Calculated properties

Compound; Symmetry; Case; Functional; Remark; Result
Li3Zn2PtO6; C2/m; -; DFT-HSE06; -; "magnitude of the largest Pt magnetic moment within atomic spheres 0.34 Bohr magnetons; magnitude of the largest O magnetic moment within atomic spheres 0.10 Bohr magnetons"
LaRhGe2; Cmcm; neutral La vacancy, 32-atom cell, from the pure elements; DFT-HSE06; doubtful: it includes the strain energy of another functional's geometry; defect formation enthalpy ΔH_f 5.13 eV
W(110)/CrB-type VB(101); -; -; r²SCAN+rVV10; -; "W_sep 5.38 J/m²; adhesion work (no more than twice the surface energy of the metal) 5.38 J/m²; Young contact angle θ_Y 68 °; separation between the metal and substrate slabs 1.65 Å"
AgPtTe₄; P2/m; -; r²SCAN+rVV10; -; "EFG tensor eigenvalue V_zz for Ag 8.85 ×10²¹ V/m²; EFG asymmetry (Ag) 0.09"
Lu2Mo3O12; Pbcn; -; DFT-r2SCAN; -; "elastic constant C11 40.9 GPa; elastic constant C12 7.4 GPa; elastic constant C13 5.3 GPa; elastic constant C22 80.7 GPa; elastic constant C23 44.9 GPa; elastic constant C33 79.3 GPa"
CaRu₂SiP; Fmm2; -; DFT-r2SCAN; -; density of states within about 0.4 eV of the Fermi energy 0.425 states/eV per atom
Sc₄CoNi₃; P4/mmm; -; DFT-r2SCAN; -; "free-carrier plasma frequency 4.63 eV; √⟨v_F²⟩ 5.07 ×10⁵ m/s; product of resistivity and mean free path 12.3 ×10⁻¹⁶ Ω m²; minimum plasma frequency 2.01 eV; largest principal value of ω_p 5.48 eV; ρλ along the most favorable axis 8.93 ×10⁻¹⁶ Ω m²"
Hg2ZnTe3; Cc; Te vacancy, site 4a at 0.14 0.08 0.38; DFT-HSE06; -; "charge-state transition level (2+/0) referenced to the VBM 0.53 eV; charge-state transition level (2+/0) under the CBM 0.13 eV"